Computed values

| Crystal | Space group | Functional | Result |
|---|---|---|---|
| GaCl3 | C2/m, No. 12 | r2SCAN+D3 | volume of the conventional unit cell 463.2 Å³; number of atoms in the cell 16; volume per atom 28.95 Å³ |
| KBa3Ta4O12 | Im-3m, No. 229 | r2SCAN | volume of the conventional unit cell 539.2 Å³; number of atoms in the cell 40; volume per atom 13.48 Å³ |
| Au4Ag | C2/m, No. 12 | EAM (force field) | volume of the conventional unit cell (10 atoms) 168.7 Å³ |
| Mg2Pd3Zn4 | C2/m, No. 12 | r2SCAN | volume of the conventional unit cell (18 atoms) 266.4 Å³ |
| Li2HgZnF6 | R3, No. 146 | r2SCAN | volume of the conventional unit cell (hexagonal axes) 333.0 Å³; number of formula units Z 3 |
| TiSi | Cmmm | r2SCAN | volume of the conventional unit cell 57.61 Å³; number of formula units Z 2; volume per atom 14.40 Å³ |
| Ba3Nb2HfO9 | P-3m1, No. 164 | SevenNet-0 (machine-learned potential) | volume of the conventional unit cell 217.6 Å³; number of formula units Z 1 |
| NaInS2 | I-42d | HSE06 | volume of the conventional unit cell 429.5 Å³; number of formula units Z 4 |
| Re2S3Te | P3m1, No. 156 | PBE+D3(BJ) | volume of the conventional unit cell (6 atoms) 111.8 Å³ |
| Ba5Mg2Th2O11 | I4/mmm, No. 139 | r2SCAN | volume of the conventional unit cell (Z = 2) 673.6 Å³; volume per atom 16.84 Å³ |
| tetragonal BaO2 | I4/mmm, No. 139 | r2SCAN | volume of the conventional unit cell 99.54 Å³; number of formula units Z 2 |
| ScAg3AsPO8 | Cm, No. 8 | SevenNet-l3i5 (machine-learned potential) | volume of the conventional unit cell 383.8 Å³; number of formula units Z 2 |
| GeBi2Sb2Te7 | P-3m1, No. 164 | rev-vdW-DF2 | volume of the conventional unit cell (12 atoms) 389.6 Å³ |
| Ba4NiCoN4 | P4/mmm, No. 123 | PBE | volume of the conventional unit cell 215.9 Å³; number of atoms in the cell 10 |
| LuYHg6 | R-3m, No. 166 | PBEsol | volume of the conventional unit cell (hexagonal axes, 24 atoms) 530.1 Å³ |
| scheelite LuVO4 | - | mBEEF | volume of the conventional unit cell (24 atoms) 274.5 Å³ |